Calculated properties

* NaRu(OH)<sub>6</sub> [R-3], (10-11) surface plane: r2SCAN+rVV10 surface energy 0.5 J/m2
* Er5HgTl3 [P63/mcm], (21-31) surface: r2SCAN meta-GGA surface energy 1.2 J/m2
* barium gold phosphide Ba<sub>2</sub>AuP [Fm-3m], (110) surface plane, 8.3 Å thick: DFT (PBEsol) surface energy 0.6 J/m2
* Au<sub>4</sub>In intermetallic [C2/m], (111) surface plane, terminated by Au<sub>4</sub>In over Au<sub>4</sub>In: r2SCAN meta-GGA surface energy 0.8 J/m2
* Si<sub>3</sub>C [P-4m2], (101) surface plane: r2SCAN+rVV10 surface energy 0.9 J/m2
* Cu2SnSeS2 [Cmc21], (100) surface: r2SCAN+rVV10 surface energy 0.5 J/m2
* Fe<sub>7</sub>(PO<sub>4</sub>)<sub>6</sub> [P-1], (01-1) surface plane, terminated by O (out of FeO) over a half layer of O, Fe (out of FeO) and PO<sub>2</sub>: r2SCAN+U surface energy 0.8 J/m2
* Re<sub>2</sub>Fe<sub>3</sub>Al<sub>4</sub> intermetallic [C2/m], (310) surface plane: r2SCAN meta-GGA surface energy 2.1 J/m2
* La3GaOS5(100) [Pnma, orthorhombic], top layer S, then Ga: r2SCAN meta-GGA surface energy 0.8 J/m2
* Y6Co2Zn [Immm], (101) surface, ending in half a plane of Zn over YCo: r2SCAN meta-GGA surface energy 1.1 J/m2
* cesium nickel chloride CsNiCl<sub>3</sub> [P6<sub>3</sub>/mmc], (11-20) surface plane, terminated by a half layer of CsNiCl over Cl: r2SCAN+U+rVV10 surface energy 0.5 J/m2
* tin germanide SnGe [P6<sub>3</sub>mc], (11-20) surface plane: r2SCAN meta-GGA surface energy 0.7 J/m2